Computed values

[DFT (r2SCAN)] intermetallic NiRu3 (P63/mmc): ΔEf = 0.12 eV/atom
[DFT (r2SCAN)] La2Ir2Ge2C (C2/m): bulk modulus = 104 GPa
[r2SCAN+U+rVV10 shifted to the HSE06 gap] rubidium vanadium bromide (Rb3VBr7) (Cm): calculated absorption threshold measured from the band-gap energy = 0.00 eV, direct-transition absorption onset at α = 10 × 10⁴ cm⁻¹ = 1.68 eV, direct-transition absorption coefficient α(589 nm) = 6.9 per μm, limiting efficiency of a 0.5-micrometre-thick solar cell based on the direct absorption spectrum = 31.2 %
[DFT (r2SCAN)] K6 O7 Si2 (P21/c): single-axis rms displacement u_rms (K, 298 K) = 0.127 Å, single-axis rms displacement u_rms (Si, 298 K) = 0.087 Å, single-axis rms displacement u_rms (O, 298 K) = 0.131 Å
[DFT (r2SCAN)] K3NS2O6·H2O (P-1), (01-1) facet, terminated by O over 2 O: shift of the outer O atoms toward the vacuum, relative to the slab midplane = -0.04 Å
[r2SCAN+D3(BJ)-ATM] WMo3ReS10 (Cm), sheet, 2 layers: cleavage energy = 0.33 J/m²
[r2SCAN+U] Cs2Ni(NO3)4 (P-1): calculated VBM–CBM gap = 3.53 eV
[Boltzmann equation in r2SCAN+D4] Ge1 Te1 (Pnma): relative coherence contribution to the lattice thermal conductivity at room temperature (BTE, r2SCAN) = 2.00 %, directionally averaged lattice thermal conductivity κL at room temperature from the r2SCAN phonon BTE = 3.02 W/(m K), mean relative phonon linewidth at room temperature (BTE, r2SCAN) = 1.10 %, lowest directional κL at room temperature (r2SCAN, phonon BTE) = 0.87 W/(m K), max/min LTC anisotropy at room temperature (DFT-r2SCAN + BTE) = 6.83 [experiment: Ge1 Te1 (R3m): thermal conductivity 4.4 W/(m K)]